compound & symmetry & theory & result \\
\hline
Na3Cr2MoO6 & C2/m & r2SCAN+U & 3d orbital population per Cr atom (occupied states) 4.1; Cr 3d-band center vs. VBM (occupied states) -2.51 eV; 4d orbital population per Mo atom (occupied states) 4.1; Mo 4d-band center vs. VBM (occupied states) -2.71 eV; 2p orbital population per O atom (occupied states) 5.1; O 2p-band center vs. VBM (occupied states) -3.66 eV \\
Rb2MnMoN4 & C2 & r²SCAN & 2p orbital population per N atom (occupied states) 4.1; occupied N 2p band center relative to the Fermi level -3.80 eV \\
LaMnAgGe2 & I-4m2 & r²SCAN & 4d orbital population per Ag atom (occupied states) 9.7; occupied Ag 4d band center relative to the Fermi level -5.61 eV; 4s orbital population per Ge atom (occupied states) 1.4; occupied Ge 4s band center relative to the Fermi level -9.10 eV; 4p orbital population per Ge atom (occupied states) 3.2; occupied Ge 4p band center relative to the Fermi level -3.08 eV \\
C8H8FNO & Cc & r2SCAN+rVV10 & 2p orbital population per N atom (occupied states) 3.7; N 2p-band center vs. VBM (occupied states) -6.13 eV; 2p orbital population per F atom (occupied states) 5.3; F 2p-band center vs. VBM (occupied states) -6.18 eV \\
MnNi4 & Immm & r²SCAN & 3d orbital population per Mn atom (occupied states) 5.7; occupied Mn 3d band center relative to the Fermi level -2.68 eV; 3d orbital population per Ni atom (occupied states) 8.8; occupied Ni 3d band center relative to the Fermi level -2.30 eV \\
Sr6InCr(BO3)6 & R-3 & r2SCAN+U & 5s orbital population per In atom (occupied states) 0.5; In 5s-band center vs. VBM (occupied states) -5.87 eV; 5p orbital population per In atom (occupied states) 0.7; In 5p-band center vs. VBM (occupied states) -4.45 eV; 3d orbital population per Cr atom (occupied states) 4.1; Cr 3d-band center vs. VBM (occupied states) -1.96 eV \\
C8H6CuN8 & C2/c & r2SCAN+rVV10 & 3d orbital population per Cu atom (occupied states) 9.2; Cu 3d-band center vs. VBM (occupied states) -2.12 eV; 2p orbital population per C atom (occupied states) 2.5; C 2p-band center vs. VBM (occupied states) -5.55 eV; 2p orbital population per N atom (occupied states) 3.8; N 2p-band center vs. VBM (occupied states) -4.39 eV \\
Ag5ZnIn & P4/mmm & r²SCAN & 5p orbital population per In atom (occupied states) 2.6; occupied In 5p band center relative to the Fermi level -3.19 eV \\
Rb2AsHCl6 & Cm & r2SCAN+rVV10 & 4p orbital population per Rb atom (occupied states) 6.0; Rb 4p-band center vs. VBM (occupied states) -9.29 eV; 4s orbital population per As atom (occupied states) 1.9; As 4s-band center vs. VBM (occupied states) -9.15 eV; 4p orbital population per As atom (occupied states) 2.3; 1s orbital population per H atom (occupied states) 0.5 \\
Mn2FeB2 & P4/mbm & r²SCAN & 3d orbital population per Mn atom (occupied states) 5.8; occupied Mn 3d band center relative to the Fermi level -2.55 eV; 3d orbital population per Fe atom (occupied states) 6.8; occupied Fe 3d band center relative to the Fermi level -2.47 eV; 2p orbital population per B atom (occupied states) 2.7; occupied B 2p band center relative to the Fermi level -4.65 eV \\
LaRhCuSi2 & I-4m2 & r²SCAN & 3d orbital population per Cu atom (occupied states) 9.7; occupied Cu 3d band center relative to the Fermi level -3.55 eV; 3p orbital population per Si atom (occupied states) 3.0; occupied Si 3p band center relative to the Fermi level -3.30 eV \\
La3Cu4Ge2 & C2/m & r²SCAN & 4s orbital population per Ge atom (occupied states) 1.4; occupied Ge 4s band center relative to the Fermi level -8.39 eV; 4p orbital population per Ge atom (occupied states) 3.3; occupied Ge 4p band center relative to the Fermi level -2.08 eV \\
Na2PdSnF8 & P-1 & r²SCAN & 4d orbital population per Pd atom (occupied states) 8.4; Pd 4d-band center vs. VBM (occupied states) -1.16 eV; 5s orbital population per Sn atom (occupied states) 0.5; Sn 5s-band center vs. VBM (occupied states) -8.27 eV; 5p orbital population per Sn atom (occupied states) 0.7; Sn 5p-band center vs. VBM (occupied states) -5.89 eV \\
C16H12Cl2CoN8 & P-1 & r2SCAN+rVV10 & 3d orbital population per Co atom (occupied states) 7.2; Co 3d-band center vs. VBM (occupied states) -2.01 eV; 2p orbital population per C atom (occupied states) 2.4; C 2p-band center vs. VBM (occupied states) -5.82 eV; 2p orbital population per N atom (occupied states) 3.4; N 2p-band center vs. VBM (occupied states) -4.52 eV \\
TlYGeBr6 & P312 & r2SCAN+rVV10 & 4p orbital population per Ge atom (occupied states) 1.6; 4p orbital population per Br atom (occupied states) 5.3; Br 4p-band center vs. VBM (occupied states) -2.19 eV \\
Sc4Ir3Ag & R-3m & r²SCAN & 3d orbital population per Sc atom (occupied states) 1.9; occupied Sc 3d band center relative to the Fermi level -2.64 eV; 5d orbital population per Ir atom (occupied states) 8.1; occupied Ir 5d band center relative to the Fermi level -2.87 eV; 4d orbital population per Ag atom (occupied states) 9.7; occupied Ag 4d band center relative to the Fermi level -5.66 eV \\
BaRhIn3 & Cmmm & r²SCAN & 5p orbital population per Ba atom (occupied states) 5.9; occupied Ba 5p band center relative to the Fermi level -13.81 eV; 4d orbital population per Rh atom (occupied states) 8.5; occupied Rh 4d band center relative to the Fermi level -2.12 eV; 5s orbital population per In atom (occupied states) 1.2; occupied In 5s band center relative to the Fermi level -5.40 eV \\
MoFe2Pt & I-4m2 & r²SCAN & 4d orbital population per Mo atom (occupied states) 5.3; occupied Mo 4d band center relative to the Fermi level -3.12 eV; 3d orbital population per Fe atom (occupied states) 6.7; occupied Fe 3d band center relative to the Fermi level -2.79 eV; 5d orbital population per Pt atom (occupied states) 8.9; occupied Pt 5d band center relative to the Fermi level -4.53 eV \\
SrHg2Sn2 & C2/m & r²SCAN & 5d orbital population per Hg atom (occupied states) 9.9; occupied Hg 5d band center relative to the Fermi level -7.77 eV; 5s orbital population per Sn atom (occupied states) 1.7; occupied Sn 5s band center relative to the Fermi level -7.51 eV; 5p orbital population per Sn atom (occupied states) 3.5; occupied Sn 5p band center relative to the Fermi level -2.67 eV \\
Np4Ru7Ge6 & Im-3m & r²SCAN & 6d orbital population per Np atom (occupied states) 2.7; occupied Np 6d band center relative to the Fermi level -3.42 eV; 5f orbital population per Np atom (occupied states) 4.0; occupied Np 5f band center relative to the Fermi level -1.36 eV; 4d orbital population per Ru atom (occupied states) 7.2; occupied Ru 4d band center relative to the Fermi level -2.65 eV \\
TaW4Si10 & I4/mmm & r²SCAN & 5d orbital population per Ta atom (occupied states) 4.5; occupied Ta 5d band center relative to the Fermi level -2.92 eV; 5d orbital population per W atom (occupied states) 5.4; occupied W 5d band center relative to the Fermi level -3.27 eV; 3p orbital population per Si atom (occupied states) 2.7; occupied Si 3p band center relative to the Fermi level -4.87 eV \\
MgCoSnF6 & P312 & r2SCAN+U & 2p orbital population per F atom (occupied states) 5.7; F 2p-band center vs. VBM (occupied states) -4.34 eV \\
Tm5Co4Ge10 & P4/mbm & r²SCAN & 5d orbital population per Tm atom (occupied states) 2.2; occupied Tm 5d band center relative to the Fermi level -3.07 eV; 3d orbital population per Co atom (occupied states) 8.0; occupied Co 3d band center relative to the Fermi level -1.76 eV; 4s orbital population per Ge atom (occupied states) 1.4; occupied Ge 4s band center relative to the Fermi level -8.84 eV \\
C8H18Si2 & P21/c & r2SCAN+rVV10 & 3p orbital population per Si atom (occupied states) 1.9; 2p orbital population per C atom (occupied states) 3.5; C 2p-band center vs. VBM (occupied states) -2.78 eV; 1s orbital population per H atom (occupied states) 0.8; H 1s-band center vs. VBM (occupied states) -5.05 eV \\
SrCd(SO4)2 & P-3 & r²SCAN & 4d orbital population per Cd atom (occupied states) 10; Cd 4d-band center vs. VBM (occupied states) -5.79 eV; 3p orbital population per S atom (occupied states) 1.2; S 3p-band center vs. VBM (occupied states) -5.89 eV; 2p orbital population per O atom (occupied states) 5.0; O 2p-band center vs. VBM (occupied states) -2.69 eV \\
Y3Ag4In2 & C2/m & r²SCAN & 5p orbital population per In atom (occupied states) 2.7; occupied In 5p band center relative to the Fermi level -2.07 eV \\
Yb5Si3O12S & P6_3/m & r²SCAN & 5d orbital population per Yb atom (occupied states) 1.1; occupied Yb 5d band center relative to the Fermi level -4.64 eV; 4f orbital population per Yb atom (occupied states) 13.3; occupied Yb 4f band center relative to the Fermi level -1.64 eV; 3p orbital population per Si atom (occupied states) 0.9; occupied Si 3p band center relative to the Fermi level -5.91 eV \\
Ag8AlSn2 & P-1 & r²SCAN & 5p orbital population per Sn atom (occupied states) 3.1; occupied Sn 5p band center relative to the Fermi level -3.57 eV \\
C15H19NO2 & P-1 & r2SCAN+rVV10 & 2p orbital population per N atom (occupied states) 3.4; N 2p-band center vs. VBM (occupied states) -4.75 eV \\
LaRh2Sn4 & Pnma & r²SCAN & 5s orbital population per Sn atom (occupied states) 1.4; occupied Sn 5s band center relative to the Fermi level -7.69 eV; 5p orbital population per Sn atom (occupied states) 2.5; occupied Sn 5p band center relative to the Fermi level -3.30 eV \\
Sn(NH2)2F2 & C2/m & r2SCAN+rVV10 & 5s orbital population per Sn atom (occupied states) 0.8; Sn 5s-band center vs. VBM (occupied states) -7.03 eV; 5p orbital population per Sn atom (occupied states) 1.0; Sn 5p-band center vs. VBM (occupied states) -4.07 eV; 2p orbital population per N atom (occupied states) 4.3; N 2p-band center vs. VBM (occupied states) -4.03 eV \\
LaCuGa2Si & Imm2 & r²SCAN & 5d orbital population per La atom (occupied states) 2.2; occupied La 5d band center relative to the Fermi level -2.98 eV; 4f orbital population per La atom (occupied states) 0.2; occupied La 4f band center relative to the Fermi level -1.83 eV; 3d orbital population per Cu atom (occupied states) 9.7; occupied Cu 3d band center relative to the Fermi level -3.62 eV \\